Simulation summary

| Compound | Symmetry | Theory | Frontier-band DMFT gap in the paramagnetic phase [eV] | Long-lived μ_loc (DMFT, frontier bands) [Bohr magnetons] |
|---|---|---|---|---|
| V2SiO5 | Fddd | r²SCAN+DMFT on the frontier bands at 600 K, paramagnetic | 2.2 | 2 |